{"compound": "Ti2Fe2RhIrAl2", "space_group": "P-4m2", "method": "r2SCAN", "cell volume V (Z = 1) [Å³]": 104.6, "volume per atom [Å³]": 13.07}